{"compound": "Y4InC2Bi", "space_group": "P-6m2", "method": "r2SCAN", "elastic modulus c11 [GPa]": 147, "elastic modulus c12 [GPa]": 52.7, "elastic modulus c13 [GPa]": 39.5, "elastic modulus c33 [GPa]": 156, "elastic modulus c44 [GPa]": 42.5}
{"compound": "LaPdScS3", "space_group": "P2_1/m", "method": "r2SCAN", "elastic modulus c46 [GPa]": 1.6}
{"compound": "BaMg2In", "space_group": "Cmcm", "method": "r2SCAN", "elastic modulus c11 [GPa]": 59.1, "elastic modulus c12 [GPa]": 15.4, "elastic modulus c13 [GPa]": 17.4, "elastic modulus c22 [GPa]": 54.9, "elastic modulus c23 [GPa]": 11.1, "elastic modulus c33 [GPa]": 66.6}
{"compound": "CuMnInSe3", "space_group": "Cm", "method": "r2SCAN+rVV10", "elastic modulus c11 [GPa]": 96.7, "elastic modulus c12 [GPa]": 39.5, "elastic modulus c13 [GPa]": 45.8, "elastic modulus c22 [GPa]": 92.7, "elastic modulus c23 [GPa]": 49.4, "elastic modulus c33 [GPa]": 85.9}
{"compound": "Cs6SrBr8", "space_group": "R-3", "method": "r2SCAN+rVV10", "elastic modulus c11 [GPa]": 27.8, "elastic modulus c12 [GPa]": 8.7, "elastic modulus c13 [GPa]": 8.9, "elastic modulus c33 [GPa]": 27.4, "elastic modulus c44 [GPa]": 1.7, "elastic modulus c14 [GPa]": -0.5}
{"compound": "VFeRhPt", "space_group": "Pmmm", "method": "r2SCAN", "elastic modulus c11 [GPa]": 355, "elastic modulus c12 [GPa]": 159, "elastic modulus c13 [GPa]": 160, "elastic modulus c22 [GPa]": 313, "elastic modulus c23 [GPa]": 167, "elastic modulus c33 [GPa]": 313}
{"compound": "YCoC2", "space_group": "Cc", "method": "r2SCAN", "elastic modulus c44 [GPa]": 78.3, "elastic modulus c55 [GPa]": 77.4, "elastic modulus c66 [GPa]": 118, "elastic modulus c15 [GPa]": 5.0, "elastic modulus c25 [GPa]": -2.7, "elastic modulus c35 [GPa]": 6.0}
{"compound": "LiCa2ReN4", "space_group": "P2_1/m", "method": "r2SCAN", "elastic modulus c11 [GPa]": 224, "elastic modulus c12 [GPa]": 42.2, "elastic modulus c13 [GPa]": 61.2, "elastic modulus c22 [GPa]": 171, "elastic modulus c23 [GPa]": 43.5, "elastic modulus c33 [GPa]": 185}